Simulation summary

With r2SCAN, we obtain for BaNbO2(AsO4) in No. 14 an average net Bader charge per Ba atom of 1.71 e, an average net Bader charge per Nb atom of 2.81 e, an average net Bader charge per As atom of 2.83 e and an average net Bader charge per O atom of -1.22 e.

With r2SCAN, we obtain for HfMn2 in No. 194 a d(log moment)/d(log volume) of 1.44 and a bulk modulus of 93.8 GPa.

With r2SCAN+U+rVV10, we obtain for CoTeO4 in No. 10 (at T = 600 K) a third-order force as a percentage of the second-order force for classical thermal displacements of 19, a four-phonon scattering as a percentage of all scattering of heat-carrying phonons of 12 and a 100 × κ_C/(κ_P + κ_C) of 6.

Calculations on Y2Co2In(110) in No. 65 (outermost layer Y, subsurface Co) with r2SCAN yield an isotropic surface stress f (tensile positive) of 1.0 N/m.